DFT results

| Compound | Symmetry | Theory | Cell volume [Å³] | Number of formula units Z |
|---|---|---|---|---|
| Ag2POF5 | Imm2, no. 44 | HSE06 | 303.5 | 2 |